DFT results

## perovskite NaMnF3
BLYP results
remark: in its own antiferromagnetic order
magnetic moment: 0.00 μB/formula unit

## rhombohedral Cl13 Cs3 Si1 Sn3 (space group R3, no. 146)
HSEsol results
total magnetic moment: 0.00 μB per formula unit

## Rb2ZrTe3 (space group P21/c)
r2SCAN results
magnetic moment per formula unit: 0.00 μB

## Cs3Au3SbP (space group R3m)
HSE06 results
magnetic moment per formula unit: 0.00 μB